Calculations on Rb2CN2 [C2/m] with HSE06, on r2SCAN's cells yield a pressure derivative of the energy gap calculated with HSE06 of 169 meV per GPa and a HSE06 bandgap deformation potential dE_g/dlnV of -4.94 eV.